First-principles data

[DFT-r2SCAN] SrZr2F11 in Ibam: nearest-neighbour Zr–F distance = 2.00 Å, nearest-neighbour Sr–F distance = 2.49 Å
[DFT-r2SCAN] Sr2ScPd4Sn3 in P-4m2, No. 115: nearest-neighbour Pd–Sn distance = 2.66 Å, nearest-neighbour Sc–Pd distance = 2.75 Å, nearest-neighbour Sr–Sn distance = 3.47 Å
[DFT-r2SCAN] Mg5HfPd6 in Immm, No. 71: nearest-neighbour Hf–Pd distance = 2.72 Å, nearest-neighbour Mg–Pd distance = 2.74 Å
[DFT-r2SCAN] MgCoIn2 in Imm2, No. 44: nearest-neighbour Co–In distance = 2.60 Å, nearest-neighbour Mg–Co distance = 2.77 Å
[DFT-r2SCAN] LiCaPuO5 in C2/c, No. 15: nearest-neighbour Pu–O distance = 1.89 Å, nearest-neighbour Li–O distance = 1.92 Å, nearest-neighbour Ca–O distance = 2.28 Å
[r2SCAN+rVV10] CrGeTe4 in Imma, No. 74: nearest-neighbour Cr–Te distance = 2.69 Å, nearest-neighbour Ge–Te distance = 2.79 Å
[DFT-r2SCAN] Sc2NiAl8 in P4/mmm, No. 123: nearest-neighbour Ni–Al distance = 2.44 Å, shortest Al–Al bond length = 2.64 Å, nearest-neighbour Sc–Al distance = 2.87 Å
[r2SCAN+U] Na3LiMn2O6 in C2/m, No. 12: nearest-neighbour Mn–O distance = 1.92 Å, nearest-neighbour Li–O distance = 1.98 Å, nearest-neighbour Na–O distance = 2.20 Å
[DFT-r2SCAN] TaMoCo6 in P-6m2, No. 187: shortest Co–Co bond length = 2.44 Å, nearest-neighbour Mo–Co distance = 2.55 Å, nearest-neighbour Ta–Co distance = 2.55 Å
[DFT-r2SCAN] NiPd3Se6 in R3, No. 146: nearest-neighbour Ni–Se distance = 2.43 Å, nearest-neighbour Pd–Se distance = 2.53 Å
[DFT-r2SCAN] BaSr2TcO6 in Pc, No. 7: nearest-neighbour Tc–O distance = 1.88 Å, nearest-neighbour Sr–O distance = 2.41 Å, nearest-neighbour Ba–O distance = 2.62 Å
[DFT-r2SCAN] Ba3InRh2O9 in P63/mmc, No. 194: nearest-neighbour Rh–O distance = 1.96 Å, nearest-neighbour In–O distance = 2.12 Å, nearest-neighbour Ba–O distance = 2.91 Å
[DFT-r2SCAN] Rb3Li2ZnF9 in P-3m1: nearest-neighbour Li–F distance = 1.88 Å, nearest-neighbour Zn–F distance = 1.91 Å, nearest-neighbour Rb–F distance = 2.89 Å
[DFT-r2SCAN] LaY2Ag4Sn4 in Immm: nearest-neighbour Ag–Sn distance = 2.76 Å, nearest-neighbour Y–Sn distance = 3.26 Å, nearest-neighbour La–Sn distance = 3.27 Å
[DFT-r2SCAN] La3Ag2Al7 in R-3m: nearest-neighbour Ag–Al distance = 2.70 Å, shortest Al–Al bond length = 2.79 Å, nearest-neighbour La–Ag distance = 3.29 Å, nearest-neighbour La–Al distance = 3.30 Å
[r2SCAN+rVV10] La8Ir3AuTe4 in R-3m: nearest-neighbour La–Ir distance = 2.92 Å, nearest-neighbour La–Au distance = 3.05 Å, nearest-neighbour La–Te distance = 3.23 Å
[DFT-r2SCAN] CuPd3F9 in Cc, No. 9: nearest-neighbour Cu–F distance = 1.88 Å, nearest-neighbour Pd–F distance = 1.89 Å
[DFT-r2SCAN] Ni2InTe in Pbcm: nearest-neighbour Ni–Te distance = 2.53 Å, nearest-neighbour Ni–In distance = 2.63 Å
[r2SCAN+U] Mg30ZnVO32 in P4/mmm, No. 123: nearest-neighbour Mg–O distance = 2.07 Å, nearest-neighbour Zn–O distance = 2.08 Å, nearest-neighbour V–O distance = 2.13 Å
[DFT-r2SCAN] CsCeF5 in Immm, No. 71: nearest-neighbour Ce–F distance = 2.10 Å, nearest-neighbour Cs–F distance = 2.95 Å
[DFT-r2SCAN] Pt8Ge in I4/mmm, No. 139: shortest Pt–Pt bond length = 2.72 Å, nearest-neighbour Pt–Ge distance = 2.75 Å
[DFT-r2SCAN] La3Au2Zn in P4/mmm, No. 123: nearest-neighbour La–Zn distance = 3.24 Å, nearest-neighbour La–Au distance = 3.25 Å
[DFT-r2SCAN] LiCu3Br4 in I-42m, No. 121: nearest-neighbour Cu–Br distance = 2.45 Å, nearest-neighbour Li–Br distance = 2.52 Å
[r2SCAN+rVV10] RbIn2Sn2Br7 in Imm2, No. 44: nearest-neighbour Sn–Br distance = 2.70 Å, nearest-neighbour In–Br distance = 2.98 Å, nearest-neighbour Rb–Br distance = 3.61 Å
[r2SCAN+rVV10] NaAcSe2 in I41/amd: nearest-neighbour Ac–Se distance = 3.09 Å, nearest-neighbour Na–Se distance = 3.09 Å
[DFT-r2SCAN] BaPt3GaSi in Cmcm: nearest-neighbour Pt–Si distance = 2.32 Å, nearest-neighbour Pt–Ga distance = 2.47 Å, nearest-neighbour Ba–Pt distance = 2.92 Å
[r2SCAN+rVV10] AuTeSe in P2/c: nearest-neighbour Au–Se distance = 2.54 Å, nearest-neighbour Au–Te distance = 2.68 Å
[r2SCAN+U] TlInTiF6 in Cm, No. 8: nearest-neighbour Ti–F distance = 1.85 Å, nearest-neighbour In–F distance = 2.50 Å, nearest-neighbour Tl–F distance = 2.81 Å
[DFT-r2SCAN] BaNiCuGe in R3m, No. 160: nearest-neighbour Ni–Cu distance = 2.41 Å, nearest-neighbour Ni–Ge distance = 2.45 Å, nearest-neighbour Ba–Cu distance = 3.26 Å
[r2SCAN+rVV10] Pu2H2Br3Cl in P3m1: nearest-neighbour Pu–H distance = 2.26 Å, nearest-neighbour Pu–Cl distance = 2.85 Å, nearest-neighbour H–Br distance = 2.97 Å, nearest-neighbour Pu–Br distance = 2.98 Å
[DFT-r2SCAN] Ag3Sc3HfSe8 in R-3m, No. 166: nearest-neighbour Hf–Se distance = 2.69 Å, nearest-neighbour Sc–Se distance = 2.72 Å, nearest-neighbour Ag–Se distance = 2.88 Å
[DFT-r2SCAN] Ba8In2Si in C2/m, No. 12: nearest-neighbour Ba–Si distance = 3.40 Å, nearest-neighbour Ba–In distance = 3.56 Å